Calculated properties

Compound & Symmetry & Method & Cell volume V [Å³] & Number of formula units Z & Volume per atom [Å³] \\
\hline
Mo$_4$Cr$_3$WMn$_4$Si$_4$ & P$\bar{4}$3m & r2SCAN meta-GGA & 200.5 & 1 & 12.53 \\